crystal  space group  system  theory  remark  result  experiment
Ta<sub>3</sub>NbC<sub>2</sub>As<sub>2</sub>  P3m1, #156  -  DFT-r2SCAN  -  Ta 5d orbital occupancy per atom 3.9; E<sub>F</sub>-referenced center of mass of the occupied Ta 5d partial DOS -4.17 eV; Nb 4d orbital occupancy per atom 4.2; E<sub>F</sub>-referenced center of mass of the occupied Nb 4d partial DOS -3.87 eV; C 2p orbital occupancy per atom 3.3; E<sub>F</sub>-referenced center of mass of the occupied C 2p partial DOS -5.21 eV  -
SrCuSbS<sub>3</sub>  Pbam, #55  -  DFT-HSE06  -  calculated minimum direct band gap 2.01 eV; calculated E<sub>g</sub> (with SOC) 1.99 eV; calculated smallest direct gap including spin–orbit coupling (SOC) 1.99 eV  -
Al<sub>0.25</sub>Ga<sub>0.75</sub>As<sub>0.5</sub>P<sub>0.5</sub>/AlGaAs (Al content 31.25%) interface, (001) orientation, at the in-plane lattice constant of In<sub>0.1875</sub>Ga<sub>0.8125</sub>P  -  -  HSE06 with spin–orbit coupling  -  conduction-band offset (second layer minus the first layer) 0.0155 eV; valence-band offset (first layer minus the second layer) -0.290 eV; calculated E<sub>g</sub>(first layer) 1.99 eV; calculated E<sub>g</sub>(second layer) 1.72 eV  -
Mn<sub>3</sub>SiB (310) surface  Pm-3m, #221  -  DFT-r2SCAN  perhaps lowered by a distortion  surface energy γ 1.35 J m⁻²  -
Sr3CeFe2O9  P-3m1  -  r2SCAN+U  -  modulus of rigidity 71.2 GPa; Young modulus 182 GPa; Poisson's ratio ν 0.28; crystal density 5.56 g/cm³; incompressibility K 136 GPa; Ranganathan–Ostoja-Starzewski anisotropy index 0.09  -
Pd<sub>2</sub>Bi<sub>2</sub>Te  Cmc2<sub>1</sub>, #36  -  DFT-r2SCAN  -  interband part of Im ε(ω) at a photon energy of 0.5 eV 91; interband part of Im ε(ω) at a photon energy of 0.75 eV 75; interband part of Im ε(ω) at a photon energy of 1 eV 64; interband part of Im ε(ω) at a photon energy of 1.25 eV 45; interband part of Im ε(ω) at a photon energy of 1.5 eV 32; interband part of Im ε(ω) at a photon energy of 2 eV 25  -
TaVF<sub>6</sub>  R-3m, #166  -  r2SCAN+U  -  net magnetization 0.18 T  -
Ti<sub>6</sub>RhBi<sub>2</sub>  P-62m, #189  -  DFT-r2SCAN  -  plasma frequency ω<sub>p</sub> 1.51 eV; rms Fermi velocity ⟨v_F²⟩^(1/2) 2.03 ×10⁵ m/s; λ × ρ<sub>0</sub> 48.2 ×10⁻¹⁶ Ω m²; smallest intraband plasma frequency 1.17 eV; ħω_p (max) 2.02 eV; figure of merit ρλ along the optimal transport axis 28.8 ×10⁻¹⁶ Ω m²  -
Ba<sub>3</sub>HfZr<sub>2</sub>O<sub>9</sub>  P-3m1, #164  at 300 K  DFT-r2SCAN  -  median mean free path of heat-carrying phonons 4.7 nm; median group speed of heat-conducting phonon modes 3.1 km s⁻¹; κ-weighted median phonon relaxation time 2.2 ps  -
KAlO2  Pna21  -  DFT-HSE06  -  calculated E<sub>g</sub>^dir 5.596 eV  -
cubic perovskite SrFeO3  Pm-3m  (100) surface  DFT-r2SCAN  -  surface energy γ 1.19 J m⁻²  -
Cs<sub>3</sub>Ta<sub>2</sub>BiO<sub>9</sub>  P-3m1, #164  -  DFT-PBEsol  doubtful  mean clamped-ion dielectric constant 8.110; static refractive index n(0) averaged over directions 2.848  -
trigonal Rb2LiAlBr6  P-3m1  -  r2SCAN with spin–orbit coupling  -  valence-band spin-splitting energy 0.00 meV; valence-band spin-splitting constant 0.00 eV Å; energy separation of the spin-split conduction bands 0.00 meV; conduction band spin splitting parameter α<sub>c</sub> 0.00 eV Å  -
C<sub>5</sub>H<sub>8</sub>BrIN<sub>2</sub>OS  P-1, #2  -  r2SCAN+rVV10  -  second-order elastic constant C<sub>44</sub> 14.4 GPa; second-order elastic constant C<sub>55</sub> 4.5 GPa; second-order elastic constant C<sub>66</sub> 8.3 GPa; second-order elastic constant C<sub>14</sub> 4.6 GPa; second-order elastic constant C<sub>15</sub> 0.8 GPa; second-order elastic constant C<sub>16</sub> 0.0 GPa  -
LaNiSn  C2/m, #12  -  DFT-r2SCAN  -  lightness (L*) 74; a* value -1; b* 3; chroma in the CIE L*a*b* colour space 4  -
Nb<sub>14</sub>WRh  Cmmm, #65  neutral He interstitial, 32-atom cell, from the pure elements  PET-OMat-S (machine-learned potential)  -  E<sub>f</sub> 2.52 eV  -
MgAl11  P6/mmm  -  DFT-r2SCAN  -  compression modulus 80 GPa  -
CuV5O12  C2  -  r2SCAN+U  -  average volume per atom 13.2 Å³ per atom  -
Y<sub>4</sub>V<sub>2</sub>Zn<sub>3</sub>C<sub>3</sub>  C2/c, #15  -  DFT-r2SCAN  -  electronic DOS at the Fermi energy 0.41 per eV per atom  -
film of PaAs<sub>2</sub>(001) [P4/nmm] on Co<sub>2</sub>MnSi(110) [Fm-3m]  -  -  r2SCAN+rVV10  -  separation work 2.43 J m⁻²; d<sub>min</sub> (film–substrate) 2.30 Å; interfacial contact potential -0.09 eV  -
Sr5Pt2Ag2  Cmce  -  DFT-r2SCAN  -  principal EFG component V<sub>zz</sub> at the Ag site 1.45 ×10²¹ V/m²; electric field gradient asymmetry η at the silver nucleus 0.81  -
LuHf<sub>3</sub>Be<sub>4</sub>Ge<sub>4</sub> (012) surface  Fmm2, #42  -  DFT-r2SCAN  -  surface energy γ 1.71 J m⁻²  -
YCo<sub>2</sub>RhB  P4/mmm, #123  -  DFT-r2SCAN  -  calculated bandgap energy 0.00 eV  -
D03 trimanganese silicide  -  +1% biaxial strain in the (001) plane  DFT-PBEsol  doubtful  crystal density 7.366 g/cm³; average distance from each atom to its closest neighbor 2.417 Å; shortest center-to-vertex distance in the Mn coordination polyhedron 2.417 Å; longest Mn bond length in the first coordination shell 2.417 Å; (001) out-of-plane strain -1.091 %  unstrained Mn3Si (cubic, Fm-3m): density = 6.6 g/cm³ (theoretical density)
film of BaSe(100) [Fm-3m] on WSe<sub>2</sub>(0001) [P6<sub>3</sub>/mmc]  -  -  r2SCAN+rVV10  -  separation work 0.344 J m⁻²; d<sub>min</sub> (film–substrate) 3.50 Å; dipole-induced potential shift at the interface -0.287 eV  -
cadmium sulfide  P6<sub>2</sub>22, #180  -  Boltzmann transport at a constant relaxation time (r2SCAN's bands fitted to HSE06's, with spin-orbit coupling)  -  peak thermoelectric power factor (PF) for electrons at 600 K with a constant relaxation time of 10 fs 4.3 μW/(cm K²); doping-optimised n-type power factor along the most favourable axis at 600 K for a 10 fs scattering time 4.3 μW/(cm K²); p-type power factor maximised over carrier concentration at 600 K for a 10 fs scattering time 7.6 μW/(cm K²); p-type PF_max (best axis, 600 K, τ = 10 fs) 28.2 μW/(cm K²); conductivity effective mass m*<sub>c</sub> at 600 K for a hole concentration of 10²¹ cm⁻³ 0.93 m_e; thermoelectric power for 10²¹ holes/cm³ at 600 K assuming a constant relaxation time 63.9 μV K⁻¹  -
Sr<sub>5</sub>Al<sub>2</sub>Bi  I4/mcm, #140  -  DFT-r2SCAN  -  m(Al) 0.09 μ_B; m(Bi) 0.05 μ_B  -
SnNbS<sub>2</sub>  P6<sub>3</sub>/mmc, #194  -  DFT-r2SCAN  -  unscreened Drude plasma energy 4.31 eV; minimum Drude plasma frequency over polarization directions 2.15 eV; energy of the lowest-lying plasmon 3.98 eV; width of the transparent region above the plasmon frequency 0.00 eV; solar energy absorption of an opaque layer 50 %; visible light transmittance of a 10 nm film 44 %  -
Ba<sub>2</sub>Mo<sub>2</sub>N<sub>5</sub>  C2/m, #12  -  DFT-r2SCAN  -  Ba 5p orbital occupancy per atom 5.9; E<sub>F</sub>-referenced center of mass of the occupied Ba 5p partial DOS -13.82 eV; Mo 4d orbital occupancy per atom 3.9; E<sub>F</sub>-referenced center of mass of the occupied Mo 4d partial DOS -5.09 eV; N 2p orbital occupancy per atom 4.1; E<sub>F</sub>-referenced center of mass of the occupied N 2p partial DOS -4.08 eV  -
Ca<sub>3</sub>MgO  Pm-3m, #221  -  DFT-r2SCAN  -  volume-normalised absorption cross-section of a small spherical particle in water over 400–700 nm 25 μm²/μm³; volume-normalised absorption cross-section of a small spherical particle in water over 700–1350 nm 17 μm²/μm³  -
BaZnTiSe<sub>4</sub>  P4/nbm, #125  -  r2SCAN+rVV10 shifted to the HSE06 gap  -  absorption threshold for vertical transitions at α = 1 μm⁻¹ 3.15 eV; calculated offset of the absorption onset above the band gap 0.52 eV; absorption threshold for vertical transitions at α = 10 μm⁻¹ 3.31 eV; direct-transition absorption coefficient α(589 nm) 0.00 per μm; η<sub>max</sub> of an ideal 0.5 μm thick solar cell (direct transitions only) 2.7 %  -
Mg<sub>4</sub>AuIn<sub>3</sub>  P4/mmm, #123  -  DFT-r2SCAN  -  electronic DOS at the Fermi energy 0.37 per eV per atom  -